## ZnHfO3 in R-3c
r2SCAN results
convex hull distance ΔE_hull: 79 meV/atom
atomisation energy per atom: 6.13 eV per atom
crystal density: 8.21 g cm⁻³
formation energy per atom including spin-orbit coupling: -2.855 eV per atom